Simulation summary

We ran r²SCAN on rhombohedral Rh₃Ga₄ (space group R3̄m) and found that its magnetic moment per formula unit is 0.00 μB.
When rhombohedral Bi₂Sb (space group R3̄m) is calculated with r2SCAN+rVV10, the magnetic moment per formula unit is 0.00 μB.
We ran r²SCAN on NaBeP (space group P4/nmm) and found that its magnetic moment per formula unit is 0.00 μB.
We ran r2SCAN+rVV10 on monoclinic Rb₂BaHfO₄ (space group P2/c) and found that its magnetic moment per formula unit is 0.00 μB.
When orthorhombic Sc₂AgTe (space group Cmcm) is calculated with r²SCAN, the magnetic moment per formula unit is 0.00 μB.
When monoclinic FePd₄Co₃Pt (space group Cm) is calculated with r²SCAN (remark: another spin order may be lower), the magnetic moment per formula unit is 11.12 μB.
When trigonal HfTi₂Ru₂Ir (space group P3̄m1) is calculated with r²SCAN, the magnetic moment per formula unit is 0.00 μB.
When tetragonal LiCo₂BiO₄ (space group P4/nmm) is calculated with PBE+U, the magnetic moment per formula unit is 0.00 μB.
When Ni3Pd (space group Imm2) is calculated with r²SCAN (remark: another spin order may be lower), the magnetic moment per formula unit is 2.61 μB.
When ZrTiSn (space group P63/mmc) is calculated with r²SCAN, the magnetic moment per formula unit is 0.00 μB.
When hexagonal Zr₂CAs (space group P6₃/mmc) is calculated with GGA-PBEsol, the magnetic moment per formula unit is 0.00 μB.
We ran LDA (VWN) on rhombohedral HfTi₂Cr₂N₅ (space group R3m) (remark: another spin order may be lower) and found that its magnetic moment per formula unit is 4.32 μB.